Computed values

When GaAl₃ (space group #12) is calculated with HSE06, the calculated band gap is 0.00 eV.
We ran HSE06 on a (112̄0)-oriented LiSrZnF₆ surface (space group #149) (7.7 Å thick film) and found that its calculated band gap is 0.00 eV.
We ran r2SCAN on CeAuGeH (space group #129) and found that its calculated band gap is 0.00 eV.
When MgTa10O26 (space group Pc) is calculated with r2SCAN, the calculated band gap is 2.99 eV.
In the lab, NaH3Se2O6 (P21/c) shows an optical gap of 4.95 eV (α, single crystal, 293 K, optical absorption edge). We ran r²SCANh on NaH₃Se₂O₆ (sodium trihydrogen selenite) (space group #14) (r²SCAN-relaxed geometry) and found that its calculated band gap is 5.57 eV.
When InAl2As3 (space group Cc) is calculated with r2SCAN, the calculated band gap is 1.70 eV.
We ran r2SCAN on HfZr3C4 (space group Pm-3m) and found that its calculated band gap is 0.00 eV.
When Cd₂ZnS₂Se (space group #107) is calculated with LDA, the calculated band gap is 0.00 eV.
We ran HSE06 on Sb₂S₆O₂₁ (space group #2) and found that its calculated band gap is 5.98 eV.
We ran PBEsol on Mg₂Cd₃Se₃Te₂ (space group #160) ((101̄0) biaxial strain, ε = -1.5%) and found that its calculated band gap is 0.29 eV.
When CaGe4O9 (space group C2) is calculated with GW (G0W0 from r²SCAN), the calculated band gap is 6.11 eV.
We ran HSE06 on Cu₃As (tricopper arsenide) (space group #182) and found that its calculated band gap is 0.00 eV.